First-principles data

We ran PBEsol on Zn2SnGeAs4 (Aem2) and found that its unit-cell volume is 763.2 Å³ and its number of formula units Z is 4.
When BaLaYSnOS (P4/mmm) is calculated with r2SCAN+rVV10, the unit-cell volume (Z = 4) is 644.6 Å³ and the volume per atom is 26.86 Å³.
We ran vdW-DF2 on Pt3Ni2 (P-3m1) and found that its unit-cell volume (5 atoms) is 82.49 Å³.
We ran r²SCAN on NbMo4Pt2Al (P-4m2) and found that its unit-cell volume (8 atoms) is 125.5 Å³ and its volume per atom is 15.69 Å³.
When Hg4Sr3ZnO8 (R-3m) is calculated with r2SCAN+D3(BJ), the unit-cell volume (hexagonal axes, Z = 3) is 865.3 Å³.
We ran PET-OMAD-S (machine-learned potential) on InAl2As3 (Imm2) and found that its unit-cell volume is 294.0 Å³ and its number of formula units Z is 2.
When Pt3Cu4 (R3m) is calculated with MEAM (force field), the unit-cell volume (hexagonal axes) is 284.4 Å³ and the number of atoms in the cell is 21.
We ran PET-OMat-S (machine-learned potential) on AgAl (P-6m2) and found that its unit-cell volume (Z = 1) is 33.66 Å³.
We ran r2SCAN+U+rVV10 on Bi3Fe2SbO10 (P21) and found that its unit-cell volume (Z = 4) is 809.6 Å³.
We ran r2SCAN+rVV10 on CuN3 (I41/amd) and found that its unit-cell volume is 364.2 Å³ and its number of atoms in the cell is 32.
We ran PET-MAD-S 1.6 (machine-learned potential) on Nb4As3P (C2) and found that its unit-cell volume is 274.5 Å³ and its number of formula units Z is 2.
When Ga2PBi (R3m) is calculated with SevenNet-l3i5 (machine-learned potential), the unit-cell volume (hexagonal axes, Z = 3) is 314.6 Å³.
When Nb2CAs MAX phase (P63/mmc) is calculated with r2SCAN+rVV10, the unit-cell volume is 114.2 Å³ and the number of atoms in the cell is 8.
When AlInO3 (P63/mmc) is calculated with PBE, the unit-cell volume is 112.4 Å³, the number of formula units Z is 2 and the volume per atom is 11.24 Å³.
We ran r2SCAN+D4 on Ba2BeN2 (I4/mmm) and found that its unit-cell volume is 202.7 Å³ and its number of formula units Z is 2.
We ran r²SCAN on Lu2AlSi2 (Immm) and found that its unit-cell volume is 188.7 Å³, its number of formula units Z is 2 and its volume per atom is 18.87 Å³.
When KLiSn4Te5 (I-4) is calculated with PBE, the unit-cell volume is 726.2 Å³, the number of atoms in the cell is 22 and the volume per atom is 33.01 Å³.
We ran r²SCAN on MoNi14Ge (P4/mmm) and found that its unit-cell volume is 174.9 Å³ and its number of atoms in the cell is 16.
When Co8BC3 (C2/m) is calculated with MACE-MPA-0 (machine-learned potential), the unit-cell volume is 221.1 Å³, the number of atoms in the cell is 24 and the volume per atom is 9.210 Å³.
We ran HSE06 on Ta2Mo3W (Cmmm) and found that its unit-cell volume is 194.3 Å³, its number of formula units Z is 2 and its volume per atom is 16.19 Å³.
We ran PBEsol on Ca2SiTe2Se2 (Cmmm) and found that its unit-cell volume (14 atoms) is 419.4 Å³ and its volume per atom is 29.96 Å³.
When Al5P2AsSb2 (R3m) is calculated with MACE-MPA-0 (machine-learned potential), the unit-cell volume (hexagonal axes, 30 atoms) is 735.1 Å³.
We ran r²SCAN on TaRu5CoAl5 (I-4m2) and found that its unit-cell volume is 321.9 Å³, its number of formula units Z is 2 and its volume per atom is 13.41 Å³.
When Ag2HgGeTe4 (I-4) is calculated with r²SCAN, the unit-cell volume is 517.3 Å³ and the number of formula units Z is 2.